{"formula": "MnNiAl2", "sg": "P4/mmm", "xc": "r2SCAN meta-GGA", "unit-cell volume (4 atoms) [Å³]": 50.76}
{"formula": "Cs2RbAlCl6", "sg": "Fm-3m", "xc": "PET-OMAD-S (machine-learned potential)", "unit-cell volume [Å³]": 1241, "number of atoms in the cell": 40}